Calculated properties

Compound	Symmetry	Case	Theory	Electronic heat capacity coefficient γ [mJ/(mol K²)]
RuZrNbN2	R3m, No. 160	-	PBEsol+DMFT	7.805
Co4GeSi	P4/mmm	on the lattice of Pt4GeSi	PBEsol+DMFT	72.84
LaPt2PdSi2	P-3m1	(10-10) surface, 10.9 Å film	PBEsol+DMFT	6.042
TaCo3(100) surface	I4/mmm, No. 139	5.4 Å film	PBEsol+DMFT	45.48